When orthorhombic CsHgZnF$_6$ in Imma is calculated with r2SCAN, the field gradient Vzz (Cs) is -1.80 ×10²¹ V/m², the field gradient's asymmetry (Cs) is 0.30, the quadrupole coupling size (Cs) is 0.150 MHz, the highest NQR line (Cs) is 0.032 MHz, the field gradient Vzz (Zn) is -1.11 ×10²¹ V/m² and the field gradient's asymmetry (Zn) is 0.86.

We ran r2SCAN on the rhombohedral Al$_6$C$_3$N$_2$(0001) surface in R-3m and found that its work function is 3.64 eV.

When tetragonal YPt$_2$Zn in P4/mmm is calculated with PBEsol, the lattice constant a is 3.433 Å and the lattice constant c is 5.881 Å.

Experiment gives unstrained HfZr2 (phase not stated) a band gap of 0 eV (a metal, no gap). When hexagonal HfZr$_2$ in P6/mmm (-1% (0001) biaxial strain) is calculated with TM, the calculated band gap is 0.00 eV.

When orthorhombic barium tetrafluorostannate in Amm2 (constrained to the BaGeF$_4$ lattice) is calculated with r2SCAN, the lowest optical phonon at the zone centre (negative if imaginary) is 84.78 cm⁻¹, the mean electronic relative permittivity is 2.723 and the long-wavelength refractive index (mean over directions) is 1.650.

When rhombohedral Mn$_3$RuS$_6$ in R-3 is calculated with r2SCAN, the magnetisation is 0.74 T and the spin polarisation at Fermi level is 100 %.

We ran r2SCAN on orthorhombic ordered Sn$_{0.75}$Ge$_{0.25}$O$_2$ in Immm and found that its elastic constant (C44) is 38.7 GPa, its elastic constant (C55) is 94.0 GPa and its elastic constant (C66) is 121 GPa.

We ran PBEsol on MgMnPt2 in Pmmm (+1.5% uniaxial strain along [110]) and found that its magnetic moment is 0.00 μB per atom.

When monoclinic Sr$_2$CrSbO$_6$ in P2$_1$/c is calculated with r²SCAN+U, the electrons per atom (filled shells, O 2p) is 5.2 and the band centre from the valence band top (filled shells, O 2p) is -2.84 eV.

We ran r2SCAN on tetragonal lithium nitride hydride in I4$_1$/a and found that its rms displacement along one axis at 298 K (Li) is 0.133 Å, its rms displacement along one axis at 298 K (N) is 0.099 Å and its rms displacement along one axis at 298 K (H) is 0.175 Å.

We ran r2SCAN on tetragonal Ce$_2$Ni$_2$In in P4/mbm and found that its unscreened plasma energy of free electrons is 2.63 eV, its least unscreened plasma energy over polarisations is 2.45 eV, its lowest plasmon is 13.13 eV, its sunlight absorbed by an opaque piece is 42 %, its daylight through a 10 nm film is 22 % and its width of hyperbolic range is 0.00 eV.

When the N-terminated diamond(100)/Rh$_2$Sn interface is calculated with r²SCAN with HSE06 band edges (remark: this method failed its lab check), the electron barrier is 3.48 eV and the hole barrier is 1.82 eV.

We ran r2SCAN on orthorhombic AgAu$_5$ in Cmmm (remark: metallic, and in good metals electrons carry most of the heat) and found that its bulk over shear modulus is 6.60, its longitudinal sound speed is 3.17 km/s, its transverse sound speed is 1.13 km/s, its mean sound speed is 1.28 km/s, its Debye temperature is 147 K and its minimum lattice thermal conductivity is 0.45 W/(m K).

We ran r²SCAN+rVV10 on a film of Rh(001) on C(111) (diamond structure) and found that its spacing is 1.96 Å.

We ran MACE-MPA-0 (machine-learned potential) on tetragonal Ba$_2$EuCaMg$_2$ in I4/mmm (remark: not the ground state) and found that its lowest optical phonon at the zone centre (negative if imaginary) is 42.85 cm⁻¹.

When SrAgSn3 in I4mm is calculated with r2SCAN, the unscreened plasma energy of free electrons is 4.94 eV, the least unscreened plasma energy over polarisations is 2.13 eV, the lowest plasmon is 11.70 eV, the sunlight absorbed by an opaque piece is 39 %, the daylight through a 10 nm film is 19 % and the width of hyperbolic range is 0.00 eV.